* R3m NiS(02-21) on P63/m Nb3S4(10-10): r²SCAN+rVV10 ideal work of separation 1.77 J m-2, shortest nearest-neighbour distance across the interface 2.19 Å, work function difference (film minus the substrate) 1.77 eV
* CdTe(110)/cubic GaN(110): r²SCAN+rVV10 ideal work of separation 0.85 J m-2, shortest nearest-neighbour distance across the interface 2.27 Å, interfacial dipole shift -0.24 eV
* Lu₂Si₂O₇(110)/tetragonal GeO₂(100): r²SCAN+rVV10 ideal work of separation 0.55 J m-2, shortest nearest-neighbour distance across the interface 1.92 Å, interfacial dipole shift -0.35 eV
* orthorhombic perovskite BaTiO₃(010)/cubic La₂O₃(110): r²SCAN+rVV10 ideal work of separation 1.92 J m-2, shortest nearest-neighbour distance across the interface 1.89 Å, interfacial dipole shift 1.68 eV
* Al(001)/ZrSi₂(001) (C49 type): r²SCAN+rVV10 ideal work of separation 2.22 J m-2, work of adhesion Wad (at most 2γ_metal) 2.22 J m-2, contact angle θ 31 degrees, vertical distance across the interface 1.79 Å
* HgCdTe₂(001) [zincblende (100)]/ZnSb₂O₆(100): r²SCAN+rVV10 ideal work of separation 0.515 J m-2, shortest nearest-neighbour distance across the interface 2.70 Å, interfacial dipole shift -0.975 eV
* Sn(100)/Ta-ended Ta₂N(0001) (ε-Fe2N type): r²SCAN+rVV10 ideal work of separation 3.43 J m-2, contact angle θ 0 degrees, vertical distance across the interface 2.28 Å
* TiN(001) on HfO2(−111) (baddeleyite structure): r²SCAN+rVV10 (remark: this method failed a lab check: a work of adhesion's change between two substrates) ideal work of separation 1.47 J m-2, work of adhesion Wad (at most 2γ_metal) 1.47 J m-2, contact angle θ 100 degrees
* CsPbCl₃(110)/orthorhombic CsPbBr₃(010): r²SCAN+rVV10 ideal work of separation 0.300 J m-2, shortest nearest-neighbour distance across the interface 2.82 Å, interfacial dipole shift -0.267 eV
* Pnma Sr2Ge(100) on I-42m Zr3GeO8(001): r²SCAN+rVV10 ideal work of separation 1.00 J m-2, shortest nearest-neighbour distance across the interface 2.40 Å, interfacial dipole shift -1.33 eV
* Ta₄AlC₃(0001)/Sm₂O₂Te(102): r²SCAN+rVV10 (remark: this method failed a lab check: work of separation) ideal work of separation 1.31 J m-2
* AgCl(110)/monoclinic Al₂O₃(100): r²SCAN+rVV10 ideal work of separation 0.552 J m-2, shortest nearest-neighbour distance across the interface 2.53 Å, interfacial dipole shift 0.559 eV
* W(110)/HfO₂(1̄11) (baddeleyite structure): r²SCAN+rVV10 (remark: this method failed a lab check: a work of adhesion's change between two substrates) ideal work of separation 1.93 J m-2, work of adhesion Wad (at most 2γ_metal) 1.93 J m-2, contact angle θ 120 degrees
* Hf₃Si₂(100)/ZnSiO₃(110): r²SCAN+rVV10 (remark: this method failed a lab check: work of separation) ideal work of separation 2.29 J m-2
* Pm-3m CsPbCl3(110) on F-43m ZnSe(110): r²SCAN+rVV10 ideal work of separation 0.387 J m-2, shortest nearest-neighbour distance across the interface 2.40 Å, interfacial dipole shift -0.865 eV
* LuMg(110)/RuSi(110): r²SCAN+rVV10 (remark: this method failed a lab check: work of separation) ideal work of separation 3.45 J m-2